Formula & Space group & System & Theory & Result \\
\hline
Al$_{2}$CS & P-4m2, no. 115 & at 300 K & r2SCAN & size of cubic forces relative to harmonic forces in per cent for classical thermal motion 15; 4ph percentage of the scattering rate of heat-carrying modes 5; percentage contribution of tunneling to thermal conductivity 0.00 \\
Ag$_{2}$AlBSe$_{4}$ & I-4, no. 82 & at 300 K & r2SCAN & size of cubic forces relative to harmonic forces in per cent for classical thermal motion 20; 4ph percentage of the scattering rate of heat-carrying modes 26; percentage contribution of tunneling to thermal conductivity 22 \\
AuAlTe & C2/m, no. 12 & at 300 K & r2SCAN+rVV10 & size of cubic forces relative to harmonic forces in per cent for classical thermal motion 20; 4ph percentage of the scattering rate of heat-carrying modes 10; percentage contribution of tunneling to thermal conductivity 1 \\
BaCu$_{2}$O$_{2}$ & I4$_{1}$/amd, no. 141 & at 300 K & r2SCAN & size of cubic forces relative to harmonic forces in per cent for classical thermal motion 24; 4ph percentage of the scattering rate of heat-carrying modes 16; percentage contribution of tunneling to thermal conductivity 11 \\
Si2Te3 & P-31m & at 300 K & r2SCAN+rVV10 & size of cubic forces relative to harmonic forces in per cent for classical thermal motion 19; 4ph percentage of the scattering rate of heat-carrying modes 5; percentage contribution of tunneling to thermal conductivity 5 \\
Ca$_{2}$ZrTiSi$_{2}$O$_{10}$ & P-1, no. 2 & at 600 K & r2SCAN & size of cubic forces relative to harmonic forces in per cent for classical thermal motion 20; 4ph percentage of the scattering rate of heat-carrying modes 19; percentage contribution of tunneling to thermal conductivity 39 \\
SrMgCr(PO4)2 & P-1 & at 300 K & r2SCAN+U & size of cubic forces relative to harmonic forces in per cent for classical thermal motion 13 \\
Rb$_{2}$Nb$_{3}$Cl$_{9}$ & C2/m, no. 12 & at 300 K & r2SCAN+rVV10 & size of cubic forces relative to harmonic forces in per cent for classical thermal motion 18; 4ph percentage of the scattering rate of heat-carrying modes 14; percentage contribution of tunneling to thermal conductivity 28 \\
cubic iron germanide & - & at 600 K & r2SCAN & size of cubic forces relative to harmonic forces in per cent for classical thermal motion 27; 4ph percentage of the scattering rate of heat-carrying modes 10; percentage contribution of tunneling to thermal conductivity 10 \\
fluoborite (Mg$_{3}$(BO$_{3}$)F$_{3}$) & - & at 600 K & r2SCAN & size of cubic forces relative to harmonic forces in per cent for classical thermal motion 21; 4ph percentage of the scattering rate of heat-carrying modes 11; percentage contribution of tunneling to thermal conductivity 13 \\
NaAgO & I4/mmm, no. 139 & at 300 K & r2SCAN & size of cubic forces relative to harmonic forces in per cent for classical thermal motion 23; 4ph percentage of the scattering rate of heat-carrying modes 16; percentage contribution of tunneling to thermal conductivity 4 \\
ZnMn$_{2}$O$_{6}$ & P-31m, no. 162 & at 300 K & r2SCAN+U & size of cubic forces relative to harmonic forces in per cent for classical thermal motion 16; 4ph percentage of the scattering rate of heat-carrying modes 7; percentage contribution of tunneling to thermal conductivity 5 \\
Ba$_{4}$O$_{3}$ & P-43m, no. 215 & at 300 K & r2SCAN+rVV10 & size of cubic forces relative to harmonic forces in per cent for classical thermal motion 25; 4ph percentage of the scattering rate of heat-carrying modes 7; percentage contribution of tunneling to thermal conductivity 2 \\
ZnScGaO4 & Imma & at 300 K & r2SCAN & size of cubic forces relative to harmonic forces in per cent for classical thermal motion 17; 4ph percentage of the scattering rate of heat-carrying modes 5; percentage contribution of tunneling to thermal conductivity 4 \\
SrRuTeO$_{6}$ & P312, no. 149 & at 600 K & r2SCAN & size of cubic forces relative to harmonic forces in per cent for classical thermal motion 22; 4ph percentage of the scattering rate of heat-carrying modes 7; percentage contribution of tunneling to thermal conductivity 17 \\
Gd$_{3}$InO$_{6}$ & R-3, no. 148 & at 300 K & r2SCAN & size of cubic forces relative to harmonic forces in per cent for classical thermal motion 16; 4ph percentage of the scattering rate of heat-carrying modes 3; percentage contribution of tunneling to thermal conductivity 4 \\
Cd$_{2}$OS & I-42d, no. 122 & at 300 K & r2SCAN & size of cubic forces relative to harmonic forces in per cent for classical thermal motion 25; 4ph percentage of the scattering rate of heat-carrying modes 20; percentage contribution of tunneling to thermal conductivity 2 \\
Li2BaMnV2O8 & P-3 & at 600 K & r2SCAN+U & size of cubic forces relative to harmonic forces in per cent for classical thermal motion 23; 4ph percentage of the scattering rate of heat-carrying modes 15; percentage contribution of tunneling to thermal conductivity 28 \\
BaP & Pbca, no. 61 & at 300 K & r2SCAN+rVV10 & size of cubic forces relative to harmonic forces in per cent for classical thermal motion 21; 4ph percentage of the scattering rate of heat-carrying modes 7; percentage contribution of tunneling to thermal conductivity 4 \\
La$_{3}$CuSiSe$_{7}$ & P6$_{3}$, no. 173 & at 600 K & r2SCAN+rVV10 & size of cubic forces relative to harmonic forces in per cent for classical thermal motion 25; 4ph percentage of the scattering rate of heat-carrying modes 8; percentage contribution of tunneling to thermal conductivity 21 \\
ε-iron oxyhydroxide & - & at 600 K & r2SCAN+U & size of cubic forces relative to harmonic forces in per cent for classical thermal motion 25; 4ph percentage of the scattering rate of heat-carrying modes 8; percentage contribution of tunneling to thermal conductivity 8 \\
BaNdGaO$_{4}$ & P2$_{1}$2$_{1}$2$_{1}$, no. 19 & at 300 K & r2SCAN & size of cubic forces relative to harmonic forces in per cent for classical thermal motion 16; 4ph percentage of the scattering rate of heat-carrying modes 6; percentage contribution of tunneling to thermal conductivity 16 \\
CaV2O6 & C2/m & at 300 K & r2SCAN & size of cubic forces relative to harmonic forces in per cent for classical thermal motion 15; 4ph percentage of the scattering rate of heat-carrying modes 22; percentage contribution of tunneling to thermal conductivity 11 \\
Hg$_{2}$Zn$_{2}$OF$_{6}$ & Fd-3m, no. 227 & at 300 K & r2SCAN & size of cubic forces relative to harmonic forces in per cent for classical thermal motion 21; 4ph percentage of the scattering rate of heat-carrying modes 12; percentage contribution of tunneling to thermal conductivity 28 \\
α-aluminum arsenate & - & at 600 K & r2SCAN & size of cubic forces relative to harmonic forces in per cent for classical thermal motion 21; 4ph percentage of the scattering rate of heat-carrying modes 41; percentage contribution of tunneling to thermal conductivity 31 \\
AgGa$_{3}$As$_{2}$Se$_{2}$ & P-4m2, no. 115 & at 600 K & r2SCAN & size of cubic forces relative to harmonic forces in per cent for classical thermal motion 26; 4ph percentage of the scattering rate of heat-carrying modes 35; percentage contribution of tunneling to thermal conductivity 17 \\
ThSiO4 & I41/amd & at 600 K & r2SCAN & size of cubic forces relative to harmonic forces in per cent for classical thermal motion 18; 4ph percentage of the scattering rate of heat-carrying modes 9; percentage contribution of tunneling to thermal conductivity 6 \\
CdPtCl$_{6}$ & P-31c, no. 163 & at 300 K & r2SCAN+rVV10 & size of cubic forces relative to harmonic forces in per cent for classical thermal motion 17; 4ph percentage of the scattering rate of heat-carrying modes 24; percentage contribution of tunneling to thermal conductivity 7 \\
Sc$_{3}$ZrO$_{6}$ & P2$_{1}$/m, no. 11 & at 600 K & r2SCAN & size of cubic forces relative to harmonic forces in per cent for classical thermal motion 19; 4ph percentage of the scattering rate of heat-carrying modes 6; percentage contribution of tunneling to thermal conductivity 18 \\
Sr$_{2}$EuRuO$_{6}$ & P2$_{1}$/c, no. 14 & at 600 K & r2SCAN & size of cubic forces relative to harmonic forces in per cent for classical thermal motion 22; 4ph percentage of the scattering rate of heat-carrying modes 13; percentage contribution of tunneling to thermal conductivity 30 \\
SrZr$_{3}$O$_{4}$F$_{6}$ & Fm-3m, no. 225 & at 300 K & r2SCAN & size of cubic forces relative to harmonic forces in per cent for classical thermal motion 13; 4ph percentage of the scattering rate of heat-carrying modes 9; percentage contribution of tunneling to thermal conductivity 17 \\
RbSnIO6 & P6322 & at 300 K & r2SCAN & size of cubic forces relative to harmonic forces in per cent for classical thermal motion 13; 4ph percentage of the scattering rate of heat-carrying modes 9; percentage contribution of tunneling to thermal conductivity 3 \\